First-principles data

We ran r2SCAN+U on Ba7Fe(BO3)6 (R-3, #148) and found that its C11 is 93.8 GPa, its C12 is 38.6 GPa, its C13 is 54.3 GPa, its C33 is 131 GPa, its C44 is 24.0 GPa and its C14 is -3.5 GPa.
We ran DFT (r2SCAN) on InGaAl2O6 (C2/c) and found that its electron Fröhlich parameter αe is 1.77, its stabilisation energy of the electron polaron is 117 meV, its electron effective mass including polaronic renormalisation is 0.49 m_e, its Fröhlich α (holes) is 4.11, its Eb (hole polaron) is 287 meV and its mean LO phonon frequency ωLO is 64 meV.
We ran DFT (r2SCAN) on Ti2NbFe3 (P4/mmm, #123) and found that its Ti-site Vzz is -0.16 ×10²¹ V/m², its (Vxx − Vyy)/Vzz at the Ti site is 0.00, its magnitude of CQ(Ti) is 0.971 MHz, its highest Ti NQR frequency is 0.208 MHz, its Nb-site Vzz is 0.56 ×10²¹ V/m² and its (Vxx − Vyy)/Vzz at the Nb site is 0.00.
We ran DFT (r2SCAN) on HfTa2Ir9 (P4/mmm, #123) and found that its reflectance at 450 nm is 57 %, its reflectance at 550 nm is 53 %, its reflectance at 633 nm is 50 % and its reflectance at 650 nm is 49 %.
When DyAg5F8 (I-4, #82) is calculated with DFT (r2SCAN) (remark: 4f levels left out), the E_above_hull is 12 meV per atom and the mass density is 7.48 g/cm³.
We ran DFT (r2SCAN) on the 119Sn Mössbauer spectrum of ScSn2 (I41/amd) and found that its site-averaged isomer shift δIS (CaSnO3 or SnO2 reference) is 2.16 mm/s.
We ran DFT (r2SCAN) on Mg4IrZn (I4/mcm, #140) and found that its incompressibility is 65 GPa.
We ran DFT (r2SCAN) on Ca2YZn4Ge4 (Immm, #71) and found that its reflection dip wavelength λ_dip is 730 nm and its reflectivity at the dip is 41 %.
When VMn11Ga2Al2 (R-3m, #166) is calculated with r2SCAN+SOC, the V orbital moment for magnetization along the c axis is -0.022 Bohr magnetons and the orbital contribution to the V magnetic moment with spins oriented along the a axis is -0.021 Bohr magnetons.
We ran DFT (r2SCAN) on Pd2PtSb4 (C2/m, #12) and found that its free-carrier plasma frequency is 4.83 eV, its square root of the mean-square Fermi velocity is 7.49 ×10⁵ m/s, its ρλ is 16.8 ×10⁻¹⁶ Ω m², its ωp,min is 3.57 eV, its Drude plasma energy (maximum over directions) is 6.00 eV and its resistivity scaling figure of merit ρλ for the best axis is 11.6 ×10⁻¹⁶ Ω m².
We ran r2SCAN+rVV10 with HSE06 band edges on the Ni2Si(001) [Pnma]/GaF3(10-14) [R-3c] interface (remark: this method failed a lab check: a barrier's change between two metals on one substrate) and found that its Schottky barrier height for electrons is 2.28 eV and its Schottky barrier height for holes is 5.48 eV.
We ran DFT (r2SCAN) on Sr2Ru2Si2C (C2/m, #12) and found that its magnitude of CQ(Ru) is 19.5 MHz, its highest Ru NQR frequency is 5.24 MHz, its Si-site Vzz is 3.75 ×10²¹ V/m², its (Vxx − Vyy)/Vzz at the Si site is 0.79, its C-site Vzz is -3.56 ×10²¹ V/m² and its (Vxx − Vyy)/Vzz at the C site is 0.31.